rev-vdW-DF2 run on nickel phosphorus trisulfide (C2/m, no. 12) finished: unit cell volume (20 atoms) = 362.0 Å³